Q: What does DFT-HSE06 give for Sr₅CaAg₄Zn₂ [C2/m, monoclinic]?
A: The conventional cell volume (24 atoms) is 723.7 Å³.